Computed values

crystal	space group	method	imaginary dielectric function ε2 (interband only) at 0.5 eV	imaginary dielectric function ε2 (interband only) at 0.75 eV	imaginary dielectric function ε2 (interband only) at 1 eV	imaginary dielectric function ε2 (interband only) at 1.25 eV	imaginary dielectric function ε2 (interband only) at 1.5 eV	imaginary dielectric function ε2 (interband only) at 2 eV
Ca2RhCu3	R-3m, #166	r²SCAN	40	55	37	27	26	21